Calculated properties

- LaCa₂SbO₆ (P2₁/c), hole transport: r2SCAN + SOC Seebeck coefficient S at T = 900 K and doping concentration 1e+18 cm⁻³ 813 uV/K, Seebeck coefficient S at T = 900 K and doping concentration 1e+19 cm⁻³ 615 uV/K, Seebeck coefficient S at T = 900 K and doping concentration 1e+20 cm⁻³ 417 uV/K, Seebeck coefficient S at T = 900 K and doping concentration 1e+21 cm⁻³ 224 uV/K
- IrLi₃H₆ (Pnma), hole transport: r2SCAN + SOC (remark: The holes are so heavy that they may hop rather than move in bands, which the calculation assumes) Seebeck coefficient S at T = 900 K and doping concentration 1e+18 cm⁻³ 877 uV/K, Seebeck coefficient S at T = 900 K and doping concentration 1e+19 cm⁻³ 679 uV/K, Seebeck coefficient S at T = 900 K and doping concentration 1e+20 cm⁻³ 480 uV/K, Seebeck coefficient S at T = 900 K and doping concentration 1e+21 cm⁻³ 280 uV/K
- InAgS₂ (R3̄m), hole transport: r2SCAN + SOC (remark: The undoped crystal's own electrons and holes change the coefficient by 10 μV/K or more up to 10¹⁹ per cm³ at 600 K and up to 10²⁰ at 900 K, and the second set's often at heavier doping and lower temperature too. Those values, of which some even have their sign reversed, hang on the gap, and on giving electrons and holes the same relaxation time. r2SCAN usually makes a gap too narrow. HSE06 gives these bands a gap of 0.90 eV) Seebeck coefficient S at T = 900 K and doping concentration 1e+18 cm⁻³ -2 uV/K, Seebeck coefficient S at T = 900 K and doping concentration 1e+19 cm⁻³ 53 uV/K, Seebeck coefficient S at T = 900 K and doping concentration 1e+20 cm⁻³ 314 uV/K, Seebeck coefficient S at T = 900 K and doping concentration 1e+21 cm⁻³ 204 uV/K
- Ca3Te2S (P-3m1), holes: r2SCAN + SOC Seebeck coefficient S at T = 900 K and doping concentration 1e+18 cm⁻³ 556 uV/K, Seebeck coefficient S at T = 900 K and doping concentration 1e+19 cm⁻³ 360 uV/K, Seebeck coefficient S at T = 900 K and doping concentration 1e+20 cm⁻³ 181 uV/K, Seebeck coefficient S at T = 900 K and doping concentration 1e+21 cm⁻³ 72 uV/K
- Sr2Hf3O8 (C2/m), electrons: HSE06 + SOC Seebeck coefficient S at T = 900 K and doping concentration 1e+18 cm⁻³ -726 uV/K, Seebeck coefficient S at T = 900 K and doping concentration 1e+19 cm⁻³ -527 uV/K, Seebeck coefficient S at T = 900 K and doping concentration 1e+20 cm⁻³ -331 uV/K, Seebeck coefficient S at T = 900 K and doping concentration 1e+21 cm⁻³ -152 uV/K
- CdMgTe₂ (P3m1), hole transport: r2SCAN + SOC Seebeck coefficient S at T = 900 K and doping concentration 1e+18 cm⁻³ 642 uV/K, Seebeck coefficient S at T = 900 K and doping concentration 1e+19 cm⁻³ 445 uV/K, Seebeck coefficient S at T = 900 K and doping concentration 1e+20 cm⁻³ 256 uV/K, Seebeck coefficient S at T = 900 K and doping concentration 1e+21 cm⁻³ 96 uV/K
- Sr₂SiSe₂S₂ (P2₁/m), hole transport: HSE06 + SOC Seebeck coefficient S at T = 900 K and doping concentration 1e+18 cm⁻³ 635 uV/K, Seebeck coefficient S at T = 900 K and doping concentration 1e+19 cm⁻³ 438 uV/K, Seebeck coefficient S at T = 900 K and doping concentration 1e+20 cm⁻³ 246 uV/K, Seebeck coefficient S at T = 900 K and doping concentration 1e+21 cm⁻³ 82 uV/K
- ZnCu₂GeSe₂S₂ (Pmn2₁), conduction electrons: HSE06 + SOC Seebeck coefficient S at T = 900 K and doping concentration 1e+18 cm⁻³ -481 uV/K, Seebeck coefficient S at T = 900 K and doping concentration 1e+19 cm⁻³ -296 uV/K, Seebeck coefficient S at T = 900 K and doping concentration 1e+20 cm⁻³ -172 uV/K, Seebeck coefficient S at T = 900 K and doping concentration 1e+21 cm⁻³ -92 uV/K
- Ca4AsNSe (I4mm), holes: HSE06 + SOC Seebeck coefficient S at T = 900 K and doping concentration 1e+18 cm⁻³ 631 uV/K, Seebeck coefficient S at T = 900 K and doping concentration 1e+19 cm⁻³ 434 uV/K, Seebeck coefficient S at T = 900 K and doping concentration 1e+20 cm⁻³ 247 uV/K, Seebeck coefficient S at T = 900 K and doping concentration 1e+21 cm⁻³ 105 uV/K
- Ge₃As₂Te₆ (R3m), hole transport: r2SCAN + SOC (remark: The undoped crystal's own electrons and holes change the coefficient by 10 μV/K or more up to 10²⁰ per cm³ at 300 K, up to 10²⁰ at 600 K and up to 10²⁰ at 900 K, and the second set's often at heavier doping and lower temperature too. Those values hang on the overlap, and on giving electrons and holes the same relaxation time. r2SCAN can close a real gap. HSE06 gives these bands no gap) Seebeck coefficient S at T = 900 K and doping concentration 1e+18 cm⁻³ 24 uV/K, Seebeck coefficient S at T = 900 K and doping concentration 1e+19 cm⁻³ 25 uV/K, Seebeck coefficient S at T = 900 K and doping concentration 1e+20 cm⁻³ 34 uV/K
- CuLuO₂ (P6₃/mmc), hole transport: r2SCAN + SOC Seebeck coefficient S at T = 900 K and doping concentration 1e+18 cm⁻³ 885 uV/K, Seebeck coefficient S at T = 900 K and doping concentration 1e+19 cm⁻³ 687 uV/K, Seebeck coefficient S at T = 900 K and doping concentration 1e+20 cm⁻³ 488 uV/K, Seebeck coefficient S at T = 900 K and doping concentration 1e+21 cm⁻³ 289 uV/K
- Cu₃PS₄ (I4̄2m), hole transport: HSE06 + SOC Seebeck coefficient S at T = 900 K and doping concentration 1e+18 cm⁻³ 808 uV/K, Seebeck coefficient S at T = 900 K and doping concentration 1e+19 cm⁻³ 609 uV/K, Seebeck coefficient S at T = 900 K and doping concentration 1e+20 cm⁻³ 412 uV/K, Seebeck coefficient S at T = 900 K and doping concentration 1e+21 cm⁻³ 221 uV/K
- Sm₂O₂CN₂ (P3̄m1), conduction electrons: r2SCAN + SOC Seebeck coefficient S at T = 900 K and doping concentration 1e+18 cm⁻³ -735 uV/K, Seebeck coefficient S at T = 900 K and doping concentration 1e+19 cm⁻³ -537 uV/K, Seebeck coefficient S at T = 900 K and doping concentration 1e+20 cm⁻³ -341 uV/K, Seebeck coefficient S at T = 900 K and doping concentration 1e+21 cm⁻³ -155 uV/K
- In₂Cu₂Se₃S (C2), conduction electrons: r2SCAN + SOC (remark: The undoped crystal's own electrons and holes change the coefficient by 10 μV/K or more up to 10¹⁸ per cm³ at 600 K and up to 10¹⁹ at 900 K, and the second set's often at heavier doping and lower temperature too. Those values hang on the gap, and on giving electrons and holes the same relaxation time. r2SCAN usually makes a gap too narrow. HSE06 gives these bands a gap of 0.85 eV) Seebeck coefficient S at T = 900 K and doping concentration 1e+18 cm⁻³ -81 uV/K, Seebeck coefficient S at T = 900 K and doping concentration 1e+19 cm⁻³ -102 uV/K
- Ba3In2(PO4)4 (P21/c), electrons: HSE06 + SOC Seebeck coefficient S at T = 900 K and doping concentration 1e+18 cm⁻³ -550 uV/K, Seebeck coefficient S at T = 900 K and doping concentration 1e+19 cm⁻³ -353 uV/K, Seebeck coefficient S at T = 900 K and doping concentration 1e+20 cm⁻³ -170 uV/K
- ZrBa₆S₈ (Fm3̄m), hole transport: r2SCAN + SOC Seebeck coefficient S at T = 900 K and doping concentration 1e+18 cm⁻³ 807 uV/K, Seebeck coefficient S at T = 900 K and doping concentration 1e+19 cm⁻³ 609 uV/K, Seebeck coefficient S at T = 900 K and doping concentration 1e+20 cm⁻³ 411 uV/K, Seebeck coefficient S at T = 900 K and doping concentration 1e+21 cm⁻³ 214 uV/K
- Pd2Sb (Cmc21), holes: HSE06 + SOC Seebeck coefficient S at T = 900 K and doping concentration 1e+18 cm⁻³ 4 uV/K, Seebeck coefficient S at T = 900 K and doping concentration 1e+19 cm⁻³ 4 uV/K, Seebeck coefficient S at T = 900 K and doping concentration 1e+20 cm⁻³ 4 uV/K, Seebeck coefficient S at T = 900 K and doping concentration 1e+21 cm⁻³ 11 uV/K
- MgY₂Te₄ (C2/m), hole transport: HSE06 + SOC Seebeck coefficient S at T = 900 K and doping concentration 1e+18 cm⁻³ 610 uV/K, Seebeck coefficient S at T = 900 K and doping concentration 1e+19 cm⁻³ 416 uV/K, Seebeck coefficient S at T = 900 K and doping concentration 1e+20 cm⁻³ 231 uV/K, Seebeck coefficient S at T = 900 K and doping concentration 1e+21 cm⁻³ 81 uV/K
- Bi₆Sr₄O₁₉ (I23), hole transport: r2SCAN + SOC (remark: The undoped crystal's own electrons and holes change the coefficient by 10 μV/K or more up to 10¹⁹ per cm³ at 600 K and up to 10²⁰ at 900 K, and the second set's often at heavier doping and lower temperature too. Those values, of which some even have their sign reversed, hang on the gap, and on giving electrons and holes the same relaxation time. r2SCAN usually makes a gap too narrow. HSE06 gives these bands a gap of 1.57 eV; The holes are so heavy that they may hop rather than move in bands, which the calculation assumes) Seebeck coefficient S at T = 900 K and doping concentration 1e+18 cm⁻³ -394 uV/K, Seebeck coefficient S at T = 900 K and doping concentration 1e+19 cm⁻³ -443 uV/K, Seebeck coefficient S at T = 900 K and doping concentration 1e+20 cm⁻³ 48 uV/K, Seebeck coefficient S at T = 900 K and doping concentration 1e+21 cm⁻³ 209 uV/K
- Al11O15N (P1), electrons: r2SCAN + SOC Seebeck coefficient S at T = 900 K and doping concentration 1e+18 cm⁻³ -518 uV/K, Seebeck coefficient S at T = 900 K and doping concentration 1e+19 cm⁻³ -322 uV/K, Seebeck coefficient S at T = 900 K and doping concentration 1e+20 cm⁻³ -143 uV/K
- Ag2SiSe3 (Cmc21), holes: HSE06 + SOC Seebeck coefficient S at T = 900 K and doping concentration 1e+18 cm⁻³ 647 uV/K, Seebeck coefficient S at T = 900 K and doping concentration 1e+19 cm⁻³ 449 uV/K, Seebeck coefficient S at T = 900 K and doping concentration 1e+20 cm⁻³ 257 uV/K, Seebeck coefficient S at T = 900 K and doping concentration 1e+21 cm⁻³ 112 uV/K
- alpha-WSnO₄, hole transport: r2SCAN + SOC (remark: The undoped crystal's own electrons and holes change the coefficient by 10 μV/K or more up to 10¹⁸ per cm³ at 900 K, and the second set's often at heavier doping and lower temperature too. Those values hang on the gap, and on giving electrons and holes the same relaxation time. r2SCAN usually makes a gap too narrow. HSE06 gives these bands a gap of 2.05 eV) Seebeck coefficient S at T = 900 K and doping concentration 1e+18 cm⁻³ 788 uV/K, Seebeck coefficient S at T = 900 K and doping concentration 1e+19 cm⁻³ 608 uV/K, Seebeck coefficient S at T = 900 K and doping concentration 1e+20 cm⁻³ 410 uV/K, Seebeck coefficient S at T = 900 K and doping concentration 1e+21 cm⁻³ 210 uV/K
- AlAgSiTe₄ (I4̄), hole transport: r2SCAN + SOC Seebeck coefficient S at T = 900 K and doping concentration 1e+18 cm⁻³ 689 uV/K, Seebeck coefficient S at T = 900 K and doping concentration 1e+19 cm⁻³ 498 uV/K, Seebeck coefficient S at T = 900 K and doping concentration 1e+20 cm⁻³ 309 uV/K, Seebeck coefficient S at T = 900 K and doping concentration 1e+21 cm⁻³ 145 uV/K
- LaAs2 (P21/c), electrons: r2SCAN + SOC (remark: The undoped crystal's own electrons and holes change the coefficient by 10 μV/K or more up to 10¹⁸ per cm³ at 300 K, up to 10¹⁹ at 600 K and up to 10²⁰ at 900 K, and the second set's often at heavier doping and lower temperature too. Those values hang on the gap, and on giving electrons and holes the same relaxation time. r2SCAN usually makes a gap too narrow. HSE06 gives these bands a gap of 0.37 eV) Seebeck coefficient S at T = 900 K and doping concentration 1e+18 cm⁻³ -42 uV/K, Seebeck coefficient S at T = 900 K and doping concentration 1e+19 cm⁻³ -97 uV/K, Seebeck coefficient S at T = 900 K and doping concentration 1e+20 cm⁻³ -211 uV/K, Seebeck coefficient S at T = 900 K and doping concentration 1e+21 cm⁻³ -91 uV/K